* K₃HfS₃ in C2/m, No. 12: r2SCAN+rVV10 G-modulus 11 GPa, modulus of elasticity 28 GPa
* Pb₂InI₅ in I4/mcm, No. 140: r2SCAN+rVV10 G-modulus 10.3 GPa, modulus of elasticity 26.5 GPa, transverse contraction ratio 0.29, density 6.53 g/cm³, bulk modulus 20.7 GPa, universal anisotropic index 0.43